Calculated properties

We ran r2SCAN meta-GGA on monoclinic Sc4GaAsTe2 (P2/m) and found that its wavelength (dip in reflectance) is 570 nm and its reflectance (dip in reflectance) is 35 %. We ran HSE06 hybrid DFT on trigonal HfP2O6F2 (P-3m1) and found that its calculated least direct gap is 6.71 eV, its calculated band gap with spin-orbit coupling is 6.69 eV and its calculated least direct gap with spin-orbit coupling is 6.69 eV. When AgFe(SeO4)2 (C2/m) is calculated with r2SCAN + SOC, the orbital moments (spins along [−0.75 −0.11 1], Ag) is 0.005 μB. When Ag2CdZn3Ga2S8 (P1) (at 6 GPa) is calculated with SevenNet-l3i5+D3(BJ) (machine-learned potential), the volume is 20 Å³ per atom. When I-43d Cu15Si4(100) on Fm-3m BaS(100) is calculated with r2SCAN+rVV10, the shortest distance across is 2.25 Å and the interface dipole is 2.16 eV. When monoclinic SrCa2Ni3Ir3 (C2/m) is calculated with r2SCAN meta-GGA, the largest atomic moment is 0.30 μB, the magnetisation is 0.00 T, the size of the spin polarisation at Fermi level is 0.00 % and the lead of parallel spins over the best other order is -4 meV per magnetic atom. We ran r2SCAN meta-GGA on tetragonal KBS2O8 (P4/ncc) and found that its rms displacement along one axis at 298 K (K) is 0.137 Å, its rms displacement along one axis at 298 K (B) is 0.100 Å, its rms displacement along one axis at 298 K (S) is 0.096 Å and its rms displacement along one axis at 298 K (O) is 0.118 Å. We ran r2SCAN meta-GGA on Ba3LaNb3O12 (R3m) and found that its hole mass (in the ab plane) is 4.0 m_e and its hole mass (along c) is 5.0 m_e. When cubic Ti3BiH (Pm-3m) is calculated with r2SCAN meta-GGA, the volume is 15 Å³ per atom. When substitutional Si on the B site in hexagonal BaAl(BO3)F2 (P-62c) is calculated with HSE06 hybrid DFT, the transition level above valence band (+1/-1) is 6.13 eV and the transition level below conduction band (+1/-1) is 2.17 eV. When the (011) surface of Y2NiCu (Amm2) (ending in half a plane of Y over Y and Ni and, on the other side, ending in half a plane of Y over Cu) is calculated with r2SCAN meta-GGA, the mean surface energy is 1.40 J/m² and the mean tensile surface stress averaged over directions is 1.2 N/m. When the (170) face of orthorhombic Mg2AgB3 (Cmcm) is calculated with r2SCAN meta-GGA, the surface energy is 1.3 J/m². We ran r2SCAN meta-GGA on orthorhombic Sc3RuIr2Ge3 (Amm2) and found that its elastic constant (C11) is 241 GPa, its elastic constant (C12) is 120 GPa, its elastic constant (C13) is 116 GPa, its elastic constant (C22) is 310 GPa, its elastic constant (C23) is 114 GPa and its elastic constant (C33) is 297 GPa. We ran r2SCAN+U on triclinic Li2MnO2F (P-1) and found that its electrons per atom (filled shells, Mn 3d) is 5.0, its band centre from the valence band top (filled shells, Mn 3d) is -3.72 eV, its electrons per atom (filled shells, O 2p) is 5.2, its band centre from the valence band top (filled shells, O 2p) is -3.53 eV, its electrons per atom (filled shells, F 2p) is 5.8 and its band centre from the valence band top (filled shells, F 2p) is -4.56 eV. When Mg on Sc's site in Sc4SeS5 (C2/m) (site 4i at 0.49 0 0.73) is calculated with DD-RSH-CAM (remark: further charges may be stable), the transition level above valence band (+1/0) is 0.21 eV, the transition level below conduction band (+1/0) is 1.07 eV, the transition level above valence band (0/-1) is 0.35 eV and the transition level below conduction band (0/-1) is 0.93 eV. We ran r2SCAN meta-GGA on amorphous SbTeSe (atomic ratio Sb:Te:Se = 40:27:33) (remark: a learned potential made the glass) and found that its static dielectric constant is 39.222. When tetragonal Ba5Sb3F (I4/mcm) is calculated with r2SCAN+rVV10, the highest phonon frequency is 260 cm-1, the highest longitudinal phonon frequency at gamma is 258 cm-1, the mean phonon frequency is 94 cm-1, the Debye temperature of the mean phonon frequency is 180 K, the widest phonon gap is 63 cm-1 and the zero point energy is 17.5 meV/atom. We ran r2SCAN meta-GGA on orthorhombic LaAuGa (Pnma) and found that its resistivity times mean free path along worst axis is 18.8 ×10⁻¹⁶ Ω m². When Fr2RbNiF6 (I4/mmm) is calculated with r2SCAN+U, the site moments (Ni) is 0.91 μB. We ran r2SCAN meta-GGA on rhombohedral Li3RhF6 (R-3) and found that its mean Bader basin volume (Li) is 3.1 Å³, its mean Bader basin volume (Rh) is 12.0 Å³ and its mean Bader basin volume (F) is 13.9 Å³. When ZnSc2S4 (P4/mmm) is calculated with r2SCAN meta-GGA, the shear modulus is 51 GPa and the Young's modulus is 129 GPa. We ran r2SCAN+U+rVV10 on triclinic MnSb2F12 (P-1) and found that its field gradient Vzz (Mn) is -0.47 ×10²¹ V/m², its field gradient's asymmetry (Mn) is 0.17, its quadrupole coupling size (Mn) is 3.77 MHz, its highest NQR line (Mn) is 1.13 MHz, its field gradient Vzz (Sb) is 5.67 ×10²¹ V/m² and its field gradient's asymmetry (Sb) is 0.24. When Pd4Se(100) (P-421c) on a Ga2AsP(100) (P-4m2) [zincblende (110)] substrate is calculated with r2SCAN+rVV10, the shortest distance across is 2.27 Å. We ran HSE06 hybrid DFT on monoclinic ordered Sn0.25Ge0.75O2 (P2/m) and found that its calculated widest gap near the Fermi level is 3.268 eV and its calculated gap between filled and empty levels is 3.268 eV.